Simulation summary

Au2Ba6PtZn (R3); r2SCAN; convex hull distance ΔE_hull: 53 meV atom⁻¹; cohesive energy E_c: 3.16 eV atom⁻¹; density of states at the Fermi level: 0.64 per eV per atom; Sommerfeld parameter γ from the bare DOS at E_F: 15.0 mJ/(mol K²); ρ: 5.59 g/cm^3; energy of formation including the spin-orbit interaction: -0.515 eV atom⁻¹
CoHf3In (P2_1/m); r2SCAN; convex hull distance ΔE_hull: 110 meV atom⁻¹; cohesive energy E_c: 5.43 eV atom⁻¹; density of states at the Fermi level: 0.70 per eV per atom; Sommerfeld parameter γ from the bare DOS at E_F: 8.25 mJ/(mol K²); ρ: 11.87 g/cm^3; energy of formation including the spin-orbit interaction: -0.194 eV atom⁻¹
InPt4Sc5 (P4/mmm); r2SCAN; convex hull distance ΔE_hull: 29 meV atom⁻¹; cohesive energy E_c: 5.68 eV atom⁻¹; density of states at the Fermi level: 0.55 per eV per atom; Sommerfeld parameter γ from the bare DOS at E_F: 13.0 mJ/(mol K²); ρ: 9.93 g/cm^3; energy of formation including the spin-orbit interaction: -1.133 eV atom⁻¹
CaIn4LaY2 (R-3m); r2SCAN; convex hull distance ΔE_hull: 30 meV atom⁻¹; cohesive energy E_c: 3.58 eV atom⁻¹; density of states at the Fermi level: 0.47 per eV per atom; Sommerfeld parameter γ from the bare DOS at E_F: 8.96 mJ/(mol K²); ρ: 6.02 g/cm^3
In4La15Mg (P4/mmm); r2SCAN; convex hull distance ΔE_hull: 14 meV atom⁻¹; cohesive energy E_c: 3.83 eV atom⁻¹; density of states at the Fermi level: 1.22 per eV per atom; Sommerfeld parameter γ from the bare DOS at E_F: 57.4 mJ/(mol K²); ρ: 6.48 g/cm^3
Ba3Cu11 (Immm); r2SCAN; convex hull distance ΔE_hull: 43 meV atom⁻¹; cohesive energy E_c: 3.48 eV atom⁻¹; density of states at the Fermi level: 0.40 per eV per atom; Sommerfeld parameter γ from the bare DOS at E_F: 13.0 mJ/(mol K²); ρ: 6.82 g/cm^3
Mg4Zr5 (I4/mmm); r2SCAN; convex hull distance ΔE_hull: 67 meV atom⁻¹; cohesive energy E_c: 3.87 eV atom⁻¹; density of states at the Fermi level: 0.76 per eV per atom; Sommerfeld parameter γ from the bare DOS at E_F: 16.11 mJ/(mol K²); ρ: 4.52 g/cm^3
La10Sn3Te3 (P-62m); r2SCAN; convex hull distance ΔE_hull: 23 meV atom⁻¹; cohesive energy E_c: 4.58 eV atom⁻¹; density of states at the Fermi level: 0.66 per eV per atom; Sommerfeld parameter γ from the bare DOS at E_F: 25.0 mJ/(mol K²); ρ: 6.61 g/cm^3; energy of formation including the spin-orbit interaction: -1.089 eV atom⁻¹
Ga7In2Sn (Cmmm); r2SCAN; convex hull distance ΔE_hull: 129 meV atom⁻¹; cohesive energy E_c: 2.66 eV atom⁻¹; density of states at the Fermi level: 0.39 per eV per atom; Sommerfeld parameter γ from the bare DOS at E_F: 9.3 mJ/(mol K²); ρ: 6.32 g/cm^3; energy of formation including the spin-orbit interaction: 0.130 eV atom⁻¹
As2Si2TaTi (P4mm); r2SCAN; convex hull distance ΔE_hull: 11 meV atom⁻¹; cohesive energy E_c: 5.24 eV atom⁻¹; density of states at the Fermi level: 0.29 per eV per atom; Sommerfeld parameter γ from the bare DOS at E_F: 4.08 mJ/(mol K²); ρ: 7.59 g/cm^3; energy of formation including the spin-orbit interaction: -0.614 eV atom⁻¹
AsPd5Zn2 (Pbam); r2SCAN; convex hull distance ΔE_hull: 0.0 meV atom⁻¹; cohesive energy E_c: 3.77 eV atom⁻¹; density of states at the Fermi level: 0.34 per eV per atom; Sommerfeld parameter γ from the bare DOS at E_F: 6.48 mJ/(mol K²); ρ: 10.47 g/cm^3
Ni4Pt3Rh2 (C2/m); r2SCAN; convex hull distance ΔE_hull: 35 meV atom⁻¹; cohesive energy E_c: 5.23 eV atom⁻¹; density of states at the Fermi level: 0.95 per eV per atom; Sommerfeld parameter γ from the bare DOS at E_F: 20.16 mJ/(mol K²); ρ: 14.43 g/cm^3; energy of formation including the spin-orbit interaction: -0.056 eV atom⁻¹
Ba6Ca2Sr (Fmmm); r2SCAN; convex hull distance ΔE_hull: 23 meV atom⁻¹; cohesive energy E_c: 2.01 eV atom⁻¹; density of states at the Fermi level: 0.79 per eV per atom; Sommerfeld parameter γ from the bare DOS at E_F: 16.74 mJ/(mol K²); ρ: 3.01 g/cm^3
Sc6Pt5Zn (Immm); r2SCAN; convex hull distance ΔE_hull: 6 meV atom⁻¹; cohesive energy E_c: 5.68 eV atom⁻¹; density of states at the Fermi level: 0.57 per eV per atom; Sommerfeld parameter γ from the bare DOS at E_F: 16.0 mJ/(mol K²); ρ: 10.18 g/cm^3; energy of formation including the spin-orbit interaction: -1.156 eV atom⁻¹
AlIr5Mg2P2 (P4/mbm); r2SCAN; convex hull distance ΔE_hull: 95 meV atom⁻¹; cohesive energy E_c: 5.54 eV atom⁻¹; density of states at the Fermi level: 0.26 per eV per atom; Sommerfeld parameter γ from the bare DOS at E_F: 6.0 mJ/(mol K²); ρ: 12.55 g/cm^3; energy of formation including the spin-orbit interaction: -0.571 eV atom⁻¹
Ba2NiO6Os (P-3m1); r2SCAN+U; convex hull distance ΔE_hull: 0.0 meV atom⁻¹; density of states at the Fermi level: 0.53 per eV per atom; Sommerfeld parameter γ from the bare DOS at E_F: 12.6 mJ/(mol K²); ρ: 7.67 g/cm^3; energy of formation including the spin-orbit interaction: -2.154 eV atom⁻¹
InNiRuSc (F-43m); r2SCAN; convex hull distance ΔE_hull: 15 meV atom⁻¹; cohesive energy E_c: 4.76 eV atom⁻¹; density of states at the Fermi level: 0.30 per eV per atom; Sommerfeld parameter γ from the bare DOS at E_F: 2.80 mJ/(mol K²); ρ: 8.42 g/cm^3
Sc2HfTi3N6 (C2/m); r2SCAN; convex hull distance ΔE_hull: 30 meV atom⁻¹; cohesive energy E_c: 6.79 eV atom⁻¹; density of states at the Fermi level: 0.35 per eV per atom; Sommerfeld parameter γ from the bare DOS at E_F: 9.7 mJ/(mol K²); ρ: 6.60 g/cm^3; energy of formation including the spin-orbit interaction: -2.023 eV atom⁻¹
Au6GaZn5 (Cmmm); r2SCAN; convex hull distance ΔE_hull: 44 meV atom⁻¹; cohesive energy E_c: 2.75 eV atom⁻¹; density of states at the Fermi level: 0.23 per eV per atom; Sommerfeld parameter γ from the bare DOS at E_F: 6.6 mJ/(mol K²); ρ: 13.84 g/cm^3; energy of formation including the spin-orbit interaction: -0.192 eV atom⁻¹
Cu3NbO4 (I-42m); r2SCAN; convex hull distance ΔE_hull: 206 meV atom⁻¹; cohesive energy E_c: 5.03 eV atom⁻¹; density of states at the Fermi level: 0.04 per eV per atom; Sommerfeld parameter γ from the bare DOS at E_F: 0.72 mJ/(mol K²); ρ: 5.84 g/cm^3
Cu4Sn2Ti3 (P-62m); r2SCAN; convex hull distance ΔE_hull: 103 meV atom⁻¹; cohesive energy E_c: 4.15 eV atom⁻¹; density of states at the Fermi level: 0.60 per eV per atom; Sommerfeld parameter γ from the bare DOS at E_F: 12.60 mJ/(mol K²); ρ: 7.39 g/cm^3; energy of formation including the spin-orbit interaction: -0.133 eV atom⁻¹
AlIr2Mo (P4/mmm); r2SCAN; convex hull distance ΔE_hull: 11 meV atom⁻¹; cohesive energy E_c: 6.55 eV atom⁻¹; density of states at the Fermi level: 0.24 per eV per atom; Sommerfeld parameter γ from the bare DOS at E_F: 2.24 mJ/(mol K²); ρ: 14.95 g/cm^3; energy of formation including the spin-orbit interaction: -0.661 eV atom⁻¹
AlMg3Ni4Y16 (R3m); r2SCAN; convex hull distance ΔE_hull: 0.0 meV atom⁻¹; cohesive energy E_c: 4.10 eV atom⁻¹; density of states at the Fermi level: 1.03 per eV per atom; Sommerfeld parameter γ from the bare DOS at E_F: 58.3 mJ/(mol K²); ρ: 4.61 g/cm^3
cubic Laves phase Pt2Sr; r2SCAN; convex hull distance ΔE_hull: 0.0 meV atom⁻¹; cohesive energy E_c: 5.33 eV atom⁻¹; density of states at the Fermi level: 0.67 per eV per atom; Sommerfeld parameter γ from the bare DOS at E_F: 4.77 mJ/(mol K²); ρ: 13.27 g/cm^3; energy of formation including the spin-orbit interaction: -0.911 eV atom⁻¹; vs measured: density 13.65 g/cm³ (Cu2Mg type (C15))